Simulation summary

## W2MoTe4S2 (P3m1)
r2SCAN+rVV10 results
color coordinate L*: 70
a*: 2
b* value: 0.00
metric chroma C*ab: 2

## Ti3Co2Rh (P4/mmm)
r²SCAN results
color coordinate L*: 75
a*: 0.00
b* value: -3
metric chroma C*ab: 3

## Pt2Cu5Al (Pbam)
r²SCAN results
color coordinate L*: 83
a*: 1
b* value: 6
metric chroma C*ab: 6

## Mn2TaAl (P4/mmm)
r²SCAN results
color coordinate L*: 75
a*: 1
b* value: -1
metric chroma C*ab: 2

## Co3ZnAl2 (P4/mmm)
r²SCAN results
color coordinate L*: 76
a*: 2
b* value: 0.00
metric chroma C*ab: 2

## ordered Mg0.2Zn0.8Cu (P4/mmm)
r²SCAN results
color coordinate L*: 81
a*: 22
b* value: 8
metric chroma C*ab: 23

## Hf2Sb (I4/mmm)
r²SCAN results
color coordinate L*: 77
a*: -1
b* value: -3
metric chroma C*ab: 3

## NiRhIr4 (P4/mmm)
r²SCAN results
color coordinate L*: 90
a*: 0.00
b* value: 2
metric chroma C*ab: 2

## ZrPdP (Pnma)
r²SCAN results
color coordinate L*: 75
a*: 1
b* value: 3
metric chroma C*ab: 3

## ullmannite-type PdSbS (P213)
r²SCAN results
color coordinate L*: 70
a*: 8
b* value: -1
metric chroma C*ab: 8

## La2RhPt6B (R-3m)
r²SCAN results
color coordinate L*: 80
a*: -1
b* value: 7
metric chroma C*ab: 7

## Mg2Ag8Sn (C2/m)
r²SCAN results
color coordinate L*: 88
a*: 3
b* value: 2
metric chroma C*ab: 4

## CaCu2P2 (P4/nmm)
r²SCAN results
color coordinate L*: 63
a*: 3
b* value: -6
metric chroma C*ab: 7

## Sc3Rh5 (Cmmm)
r²SCAN results
color coordinate L*: 77
a*: 2
b* value: 4
metric chroma C*ab: 4

## Mg4Ni5Sb4 (R3m)
r²SCAN results
color coordinate L*: 62
a*: 5
b* value: -15
metric chroma C*ab: 16

## Zr3Ga3Al (C2/m)
r²SCAN results
color coordinate L*: 74
a*: 0.00
b* value: 2
metric chroma C*ab: 2

## Sr2Pt5Cu5 (Pmmm)
r²SCAN results
color coordinate L*: 82
a*: 0.00
b* value: 3
metric chroma C*ab: 3

## Nb2BN (Cmcm)
r²SCAN results
color coordinate L*: 74
a*: 3
b* value: 1
metric chroma C*ab: 3

## V3Cr2B6 (Cmmm)
r²SCAN results
color coordinate L*: 77
a*: 0.00
b* value: 6
metric chroma C*ab: 6

## Y8P3Te3S (R-3m)
r2SCAN+rVV10 results
color coordinate L*: 60
a*: 2
b* value: -1
metric chroma C*ab: 2

## Zr6FePd2 (P-62m)
r²SCAN results
color coordinate L*: 81
a*: 0.00
b* value: 4
metric chroma C*ab: 4

## RuRh3Zn2 (P4/mmm)
r²SCAN results
color coordinate L*: 87
a*: 0.00
b* value: 1
metric chroma C*ab: 1

## LaNiAl4 (Cmcm)
r²SCAN results
color coordinate L*: 80
a*: 0.00
b* value: 1
metric chroma C*ab: 1

## Mg2CuAu (Fm-3m)
r²SCAN results
color coordinate L*: 93
a*: -3
b* value: 0.00
metric chroma C*ab: 3

## Ca3PdAl3 (C2/m)
r²SCAN results
color coordinate L*: 85
a*: 0.00
b* value: 5
metric chroma C*ab: 5

## NbZn3Al3 (R-3m)
r²SCAN results
color coordinate L*: 70
a*: 0.00
b* value: -4
metric chroma C*ab: 4

## AuIn8Bi2 (C2/m)
r²SCAN results
color coordinate L*: 89
a*: 1
b* value: 1
metric chroma C*ab: 1

## Zr4ZnGa (P4/mcc)
r²SCAN results
color coordinate L*: 79
a*: -2
b* value: 0.00
metric chroma C*ab: 2

## PdRhSe4 (P2/m)
r2SCAN+rVV10 results
color coordinate L*: 81
a*: -1
b* value: 3
metric chroma C*ab: 3

## Hf2PdPt9 (P4/mmm)
r²SCAN results
color coordinate L*: 83
a*: -2
b* value: 5
metric chroma C*ab: 6

## CaScSn6 (P4/mmm)
r²SCAN results
color coordinate L*: 90
a*: -1
b* value: 3
metric chroma C*ab: 3

## Sr2Cu3ZnGe4 (P-4m2)
r²SCAN results
color coordinate L*: 70
a*: 10
b* value: 5
metric chroma C*ab: 11